First-principles data

Compound  Space group  Theory  Result
CuUO4  P21/c  r2SCAN  unit cell volume (Z = 2) 157.2 Å³; volume per atom 13.10 Å³
monoclinic B<sub>3</sub>InN<sub>2</sub>P<sub>2</sub>  Cm  r2SCAN+D3(BJ)  unit cell volume 210.0 Å³; number of formula units Z 2
orthorhombic Ge<sub>2</sub>Si<sub>2</sub>TiV  F222  PET-OMAD-S (machine-learned potential)  unit cell volume 335.1 Å³; number of formula units Z 4
tetragonal HgTe<sub>4</sub>Zn<sub>3</sub>  I-42m  r2SCAN+rVV10  unit cell volume (16 atoms) 473.4 Å³
orthorhombic IPuS  Pmmn  r2SCAN+rVV10  unit cell volume (6 atoms) 215.0 Å³; volume per atom 35.84 Å³
monoclinic Nb<sub>2</sub>TaW<sub>3</sub>  C2/m  PET-OMat-S (machine-learned potential)  unit cell volume (Z = 4) 411.2 Å³; volume per atom 17.13 Å³
rhombohedral Cu<sub>3</sub>ScSe<sub>3</sub>  R-3  r2SCAN  unit cell volume (hexagonal axes, 42 atoms) 775.7 Å³
triclinic C<sub>18</sub>H<sub>13</sub>N<sub>3</sub>  P-1  r2SCAN+rVV10  unit cell volume 646.7 Å³; number of atoms in the cell 68
Rh2TiSn  I4/mmm  PET-MAD (a learned potential that was trained on r2SCAN), at its own relaxed structure and not DFT's  unit cell volume (Z = 2) 124.6 Å³
NiVO3  C2/m  r2SCAN  unit cell volume (Z = 4) 197.8 Å³; volume per atom 9.890 Å³
monoclinic Ba<sub>2</sub>GaSe<sub>4</sub>  P2<sub>1</sub>/c  r2SCAN+rVV10  unit cell volume 1701 Å³; number of formula units Z 8
WTiC  R3m  PET-MAD-S 1.6 (machine-learned potential)  unit cell volume (hexagonal axes, Z = 3) 112.5 Å³